Computed values

At the a learned potential, on a structure that the potential relaxed and DFT didn't level, Al4SiSe2 [P-3m1] shows a volume of the MLFF-optimized structure without DFT optimization of 23.30 Å3/atom, a MLFF formation energy E_form of the MLFF-optimised structure without DFT re-optimisation of -0.364 eV/atom and a ΔE_MLIP vs. competing phases (MLIP-relaxed, not DFT-relaxed) of 152 meV per atom.